{"formula": "MgF2(101)/LaGaO3(110) interface, lattice match 3", "xc": "r2SCAN+rVV10", "work of separation [J/m²]": 1.25, "shortest distance across [Å]": 1.98, "interface dipole [eV]": 1.24}
{"formula": "Ni2La3S6", "sg": "I4/mmm, No. 139", "case": "biaxial ε∥ = +2.4%, (001) plane", "xc": "r2SCAN+rVV10+SOC", "density of states within about 0.4 eV of the Fermi level [states/eV per atom]": 0.478, "energy relative to the unstrained cell [meV/atom]": 14.39, "mean in-plane stress, positive in tension [GPa]": 4.137}
{"formula": "alpha-strontium metasilicate", "sg": "C2/c, No. 15", "case": "T/K = 300", "xc": "r²SCAN", "cubic forces at classical thermal displacements percent of harmonic": 14, "four phonon percent of heat carrying phonons scattering": 8, "tunnelling percent of conductivity": 11}
{"formula": "rock salt quicklime", "case": "uniaxial [110] strain of +1.5%", "xc": "r²SCAN", "energy relative to the unstrained cell [meV/atom]": 1.755, "uniaxial stress, positive in tension [GPa]": 2.861}
{"formula": "SnSi3", "sg": "Pmmn", "case": "-0.75% biaxial strain in the (010) plane", "xc": "GGA-PBEsol", "theoretical smallest direct gap [eV]": 0.315}
{"formula": "Rb2NaZrOF5", "sg": "I4mm", "xc": "GGA-PBEsol", "mean electronic relative permittivity": 2.350, "long-wavelength refractive index (mean over directions)": 1.533, "birefringence (extraordinary less ordinary index)": 0.046, "lowest optical phonon at the zone centre (negative if imaginary) [cm⁻¹]": -29.05}
{"formula": "Sc5As3", "sg": "Pnma", "xc": "r²SCAN", "states at the Fermi level [per eV per atom]": 0.71}
{"formula": "Ru4RhSr10O20", "sg": "I4/m, No. 87", "xc": "r²SCAN", "states at the Fermi level per eV per atom of its element (Sr 4d)": 0.007, "states at the Fermi level per eV per atom of its element (Rh 4d)": 0.26, "states at the Fermi level per eV per atom of its element (Ru 4d)": 0.31, "states at the Fermi level per eV per atom of its element (O 2p)": 0.036}